First-principles data

CaTi2O4-type magnesium aluminate
functional: rigid-ion Morse (force field)
cell volume V: 238.2 Å³
number of atoms in the cell: 28

Li2ZnSi in F-43m
functional: SCAN
cell volume V (16 atoms): 215.5 Å³
volume per atom: 13.47 Å³